First-principles data

crystal  symmetry  case  functional  remark  result
cubic LiVPtZn  F-43m  -  N12  -  atomic volume 13.2 Å³/atom
orthorhombic Ba3Pt2Au  Cmmm  -  DFT (r2SCAN)  -  density of states at the Fermi level with spin-orbit coupling 0.34 per eV per atom
F-43m GaSb(110) on C2/c SrSiO3(100)  -  -  r2SCAN+rVV10  -  W_sep 0.70 J m-2; shortest interfacial contact distance 1.94 Å; interface dipole barrier 2.06 eV
Sc5Co4Ir  P4/mmm  -  DFT (r2SCAN)  -  Co spin moment magnitude (with SOC) 1.19 μ_B
Fe1.75In0.25O3  R-3c  random alloy  r2SCAN+U  -  atomic volume 10.5 Å³/atom
YMg6Zr  P4/mmm  -  DFT (r2SCAN)  -  EFG V_zz (Y) 1.12 ×10²¹ V/m²; EFG asymmetry (Y) 0.00; EFG V_zz (Zr) -3.57 ×10²¹ V/m²; EFG asymmetry (Zr) 0.00; size of the Zr NMR quadrupolar coupling C_Q 15.2 MHz; highest-frequency Zr NQR line 4.56 MHz
wurtzite-stannite Cu2HgGeS4  -  conduction-band electrons  HSE06 + SOC  -  (PF/τ)_max (300 K) 1.5 ×10¹⁰ W/(m K² s); (PF/τ)_max (600 K) 4.2 ×10¹⁰ W/(m K² s); (PF/τ)_max (900 K) 7.6 ×10¹⁰ W/(m K² s)
Na7Sr8Mn8PdH48  P1  -  DFT (r2SCAN)  -  atomic volume 11.3 Å³/atom
monoclinic NaTl3In2Br6  C2/m  -  r2SCAN+rVV10  -  mean atoms-in-molecules (AIM) charge on Na 0.88 e; mean atoms-in-molecules (AIM) charge on Tl 0.66 e; mean atoms-in-molecules (AIM) charge on In 0.72 e; mean atoms-in-molecules (AIM) charge on Br -0.72 e
monoclinic Ag2In2Te3Se  C2  -  r2SCAN + SOC  The undoped crystal's own electrons and holes change the coefficient by 10 μV/K or more up to 10¹⁸ per cm³ at 600 K and up to 10¹⁹ at 900 K, and the second set's often at heavier doping and lower temperature too. Those values, of which some even have their sign reversed, hang on the gap, and on giving electrons and holes the same relaxation time. r2SCAN usually makes a gap too narrow. HSE06 gives these bands a gap of 0.79 eV  Seebeck coefficient along the maximum-conductivity direction at zero doping and T = 300 K -443 uV/K; Seebeck coefficient along the maximum-conductivity direction at zero doping and T = 600 K -242 uV/K; Seebeck coefficient along the maximum-conductivity direction at zero doping and T = 900 K -164 uV/K; undoped Seebeck coefficient along the second-best conducting direction at room temperature -551 uV/K; undoped Seebeck coefficient along the second-best conducting direction at 600 K -271 uV/K; undoped Seebeck coefficient along the second-best conducting direction at 900 K -183 uV/K
Sc11Ni4Ga9  Cmmm  -  DFT (r2SCAN)  -  atomic volume 17.4 Å³/atom
CaCu2Zn2  I4/mmm  -  DFT (r2SCAN)  -  EFG V_zz (Ca) 0.79 ×10²¹ V/m²; EFG asymmetry (Ca) 0.00; size of the Ca NMR quadrupolar coupling C_Q 0.777 MHz; highest-frequency Ca NQR line 0.166 MHz
monoclinic PaSeBr2  P2_1/m  -  r2SCAN+rVV10  -  number of 6d electrons per protactinium atom in filled states 2.3; number of 5f electrons per protactinium atom in filled states 1.8; occupied Pa 5f band centre relative to the VBM -1.09 eV; number of 4p electrons per selenium atom in filled states 4.3; occupied Se 4p band centre relative to the VBM -2.87 eV; number of 4p electrons per bromine atom in filled states 5.2
LaMgNiIn3  Pmma  -  DFT (r2SCAN)  -  NN Mg–Ni separation 2.56 Å; NN Ni–In separation 2.75 Å; NN La–Ni separation 3.00 Å
hexagonal EuYSi4N7  P6_3mc  -  DFT (r2SCAN)  -  stiffness coefficient c11 328 GPa; stiffness coefficient c12 117 GPa; stiffness coefficient c13 111 GPa; stiffness coefficient c33 335 GPa; stiffness coefficient c44 111 GPa
orthorhombic Sr2TaO3N  Cmcm  -  DFT (r2SCAN)  -  m_h* (∥ c) 0.24 mₑ; hole effective mass along the b axis 0.70 mₑ